Simulation summary

Task: estimate the r2SCAN result for BaNO2Pu (P4/mmm, #123).
Answer: mean atoms-in-molecules (AIM) charge on Ba 1.56 e, mean atoms-in-molecules (AIM) charge on Pu 2.32 e, mean atoms-in-molecules (AIM) charge on O -1.28 e and mean atoms-in-molecules (AIM) charge on N -1.33 e

Task: estimate the MS2 result for NaCaBi (F-43m).
Answer: V/N 34.9 Å³/atom

Q: What does r2SCAN+U give for CuNi2O6Te (P1, #1)?
A: The stiffness coefficient c11 is 301 GPa, the stiffness coefficient c12 is 139 GPa, the stiffness coefficient c13 is 117 GPa, the stiffness coefficient c22 is 272 GPa, the stiffness coefficient c23 is 111 GPa and the stiffness coefficient c33 is 260 GPa.

Task: estimate the r2SCAN result for AgAl3Sc2 (P-6m2, #187).
Answer: Sc 3d orbital occupancy per atom 1.9, mean energy of the filled scandium 3d states measured from the Fermi level -1.59 eV, Ag 4d orbital occupancy per atom 9.7, mean energy of the filled silver 4d states measured from the Fermi level -5.47 eV, Al 3p orbital occupancy per atom 2.5 and mean energy of the filled aluminum 3p states measured from the Fermi level -2.82 eV